Simulation summary

With WC, we obtain for Ga2YSr (space group Amm2, no. 38) a cell volume V of 211.5 Å³, a number of formula units Z of 2 and a volume per atom of 26.44 Å³.
With DFT-r2SCAN, we obtain for HgSr3N (space group Pm-3m, no. 221) a volume of the unit cell (5 atoms) of 143.7 Å³ and a volume per atom of 28.74 Å³.
With DFT-r2SCAN, we obtain for perovskite holmium scandium oxide a unit cell volume (20 atoms) of 242.0 Å³.
Calculations on NiRb2Cl5 (space group P4/mmm, no. 123) with r²SCAN+U+rVV10 yield a cell volume of 224.6 Å³ and a number of atoms in the cell of 8.
Calculations on SnHfPb2O6 (space group P4/mmm, no. 123) with DFT-PBE yield a unit cell volume (Z = 1) of 141.7 Å³.
With r²SCAN+rVV10, we obtain for rutile magnesium difluoride (space group P42/mnm, no. 136) a unit cell volume (Z = 2) of 64.44 Å³.
Calculations on anhydrous calcium sulfate (space group F-43m, no. 216) with SevenNet-l3i5 (machine-learned potential) yield a unit cell volume (Z = 4) of 616.5 Å³ and a volume per atom of 25.69 Å³.
With DFT-r2SCAN, we obtain for Ni4CuAl3 (space group P4/mmm) a cell volume V of 91.92 Å³, a number of atoms in the cell of 8 and a volume per atom of 11.49 Å³.
With r²SCAN+rVV10, we obtain for ZrO(OH)2·6H2O (space group P2/m) a unit cell volume of 207.6 Å³ and a number of atoms in the cell of 24.
With r²SCAN+rVV10, we obtain for tetragonal Na3SbS4 (space group P-421c) a cell volume (16 atoms) of 363.0 Å³.
With rev-vdW-DF2, we obtain for TiPtO4 (space group Imm2) a volume of the unit cell of 520.2 Å³, a number of atoms in the cell of 48 and a volume per atom of 10.84 Å³.
With DFT-r2SCAN, we obtain for scandium orthoniobate (space group C2/m, no. 12) a cell volume V (Z = 4) of 363.1 Å³.
With r²SCAN+rVV10, we obtain for Pb3TiO5 (space group P21) a unit cell volume (18 atoms) of 310.1 Å³.
With DFT-r2SCAN, we obtain for In2K2S3Te (space group C2, no. 5) a conventional cell volume of 511.2 Å³, a number of atoms in the cell of 16 and a volume per atom of 31.95 Å³.
Calculations on Cu7Pd3 (space group C2/m, no. 12) with DFT-r2SCAN yield a cell volume V (Z = 2) of 251.4 Å³.
With SevenNet-l3i5 (machine-learned potential), we obtain for NiCoPt2 (space group P2/m, no. 10) a unit cell volume (Z = 1) of 54.25 Å³ and a volume per atom of 13.56 Å³.
With DFT-r2SCAN, we obtain for LS2 (space group P2/c, no. 13) a unit-cell volume (18 atoms) of 209.0 Å³.
Calculations on YSc3Ga3N7 (space group R3m) with DFT-PBEsol yield a volume of the unit cell (hexagonal axes, Z = 3) of 456.4 Å³ and a volume per atom of 10.87 Å³.
Calculations on PbNiGd (space group Pnma, no. 62) with PBE+U yield a volume of the unit cell of 263.2 Å³, a number of atoms in the cell of 12 and a volume per atom of 21.93 Å³.
With DFT-r2SCAN, we obtain for Pt6VTa (space group Cmmm, no. 65) a unit cell volume of 243.2 Å³, a number of formula units Z of 2 and a volume per atom of 15.20 Å³.
Calculations on Ni3Sc5 (space group P63/mcm, no. 193) with DFT-r2SCAN yield a cell volume of 286.6 Å³ and a number of formula units Z of 2.
Calculations on CoLa2N2 (space group I4/mmm, no. 139) with r²SCAN+rVV10 yield a cell volume V of 170.4 Å³ and a number of formula units Z of 2.
Calculations on cesium silicofluoride (space group Fm-3m, no. 225) with MACE-MPA-0+D3(BJ) (machine-learned potential) yield a unit cell volume of 727.8 Å³, a number of atoms in the cell of 36 and a volume per atom of 20.22 Å³.
Calculations on Al7Cu3Co4 (space group P3m1, no. 156) with EAM (force field) (remark: doubtful: it relaxed to a cell whose proportions differ from the given one's by over 8%) yield a unit-cell volume (Z = 1) of 195.0 Å³ and a volume per atom of 13.93 Å³.
With DFT-r2SCAN, we obtain for Zn17Rb12GeS24 (space group C2, no. 5) a unit cell volume (108 atoms) of 2619 Å³ and a volume per atom of 24.25 Å³.
Calculations on Al5Rh2Ba (space group Immm, no. 71) with DFT-r2SCAN yield a unit cell volume (16 atoms) of 318.4 Å³ and a volume per atom of 19.90 Å³.
Calculations on BaHfPt2Bi2 (space group R3m) with DFT-PBEsol yield a unit-cell volume (hexagonal axes, Z = 3) of 485.1 Å³.
Calculations on SrCaTi2N4 (space group P4mm) with vdW-DF2 yield a unit cell volume (8 atoms) of 118.5 Å³.
With r²SCAN+D3(BJ), we obtain for TiSeS4 (space group P2/m, no. 10) a unit cell volume of 121.4 Å³ and a number of formula units Z of 1.
With r²SCAN+rVV10, we obtain for SnGa2HgAsP3 (space group Cm, no. 8) a volume of the unit cell (16 atoms) of 369.3 Å³.
With DFT-PBE, we obtain for Ti3ZrSi4 (space group Cc, no. 9) a cell volume of 501.6 Å³ and a number of formula units Z of 4.
Calculations on Pd7Cu4In (space group P-1) with SevenNet-0 (machine-learned potential) yield a unit-cell volume of 177.6 Å³ and a number of formula units Z of 1.